hexagonal MnFeP (P-62m) was studied in PBEsol, where its magnetic moment per formula unit equals 4.03 μB. MnCo2Pb (Fm-3m) was studied in WC, where its magnetic moment per formula unit equals 5.09 μB.